First-principles data

At the r2SCAN+rVV10 level, melt-quenched amorphous B0.6N0.32Si0.08 (2.116 g/cc) (remark: a learned potential made the glass) shows a pressure in the simulation cell of -3.3 GPa.
According to r2SCAN+rVV10, La6SbAs3Te2 (space group #12) has a Vzz at the Sb nucleus of 1.57 ×10²¹ V/m², an asymmetry parameter of the electric field gradient at Sb of 0.05, a Sb quadrupolar coupling constant CQ (absolute value) of 20.6 MHz, a position of the highest-frequency peak in the antimony NQR spectrum of 6.18 MHz, a Vzz at the Te nucleus of -1.27 ×10²¹ V/m² and an asymmetry parameter of the electric field gradient at Te of 0.67.